Simulation summary

| compound | symmetry | case | functional | remark | result |
|---|---|---|---|---|---|
| MgPb₃S₄ | P3m1, trigonal | - | vdW-DF-cx | - | harmonic mean of the directional hole effective masses 0.757 m_e |
| InGaAl₃Sb₅ | Cm, monoclinic | -0.8% (001) biaxial strain | DFT-PBEsol | - | harmonic mean of the directional hole effective masses 0.117 m_e; elastic strain energy 1.022 meV/atom; mean in-plane normal stress in the tension-positive convention -0.666 GPa |
| C₆H₄IN₃ | Fdd2, orthorhombic | - | r2SCAN+D3(BJ) | - | harmonic mean of the directional hole effective masses 1.886 m_e; G_H 4.89 GPa; polycrystalline Young's modulus (Hill) 12.92 GPa; Poisson's ratio (Voigt–Reuss–Hill average) 0.321 |
| Be₃Zn₃S₄Te₂ | P3m1, trigonal | - | DFT-PBEsol | - | harmonic mean of the directional hole effective masses 0.357 m_e; G_H 39.32 GPa; polycrystalline Young's modulus (Hill) 100.0 GPa; elastic modulus C11 127.8 GPa; elastic modulus C12 49.99 GPa |
| C₂H₆Zn | P2₁/c, monoclinic | under 2 GPa pressure | HSE06+D3 | doubtful | harmonic mean of the directional hole effective masses 1.896 m_e |
| CsCdInBr₂Cl₄ | C2, monoclinic | - | DFT-PBEsol | doubtful | harmonic mean of the directional hole effective masses 5.398 m_e |
| C₉H₈BrNS | P-1, triclinic | - | r2SCAN+D3(BJ) | doubtful | harmonic mean of the directional hole effective masses 2.866 m_e |
| Bi2O3 | P-421c | - | MN12-L | doubtful | harmonic mean of the directional hole effective masses 2.705 m_e |
| KGeP | P3m1, trigonal | - | r2SCAN-L | - | harmonic mean of the directional hole effective masses 0.410 m_e |
| Ba3Ca4O7 | Immm | - | DFT (LDA) | - | harmonic mean of the directional hole effective masses 0.889 m_e |
| SiO2 | Cc | - | GLLB-SC | doubtful | harmonic mean of the directional hole effective masses 2.584 m_e |
| Na₂FeC₅N₆H₄O₃ | Pnnm, orthorhombic | -2% (001) biaxial strain | DFT (LDA) | doubtful | harmonic mean of the directional hole effective masses 5.221 m_e |